Simulation summary

AuCrTe2 in R-3m / r2SCAN / cell volume V (hexagonal axes, Z = 3) 340.9 Å³ / volume per atom 28.41 Å³
AuSnSb in P213 / r2SCAN / cell volume V (12 atoms) 299.5 Å³
CaGeRh3Si in P-6m2 / PET-MAD-S 1.6 (machine-learned potential) / cell volume V (Z = 1) 99.66 Å³ / volume per atom 16.61 Å³
Co8GaZr3 in P3m1 / r2SCAN / cell volume V (Z = 1) 162.5 Å³
ordered In0.8Ga0.2P in R3m / r2SCAN+D3(BJ)-ATM / cell volume V (hexagonal axes, 30 atoms) 731.8 Å³
szomolnokite (FeSO4·H2O) in C2/c / vdW-DF2 / cell volume V 389.2 Å³ / number of atoms in the cell 36
cubic Hf3N4 in I-43d / r2SCAN+D3(BJ) / cell volume V (Z = 4) 298.4 Å³
SSeI4 in Cmmm / rev-vdW-DF2 / cell volume V (Z = 2) 465.1 Å³